crystal, symmetry, method, result
Mg2Ge2As3P, C2, r2SCAN, volume of the unit cell (16 atoms) 383.5 Å³; volume per atom 23.97 Å³
Cr2GaC, R3m, r2SCAN, unit cell volume (hexagonal axes) 136.8 Å³; number of formula units Z 3; volume per atom 11.40 Å³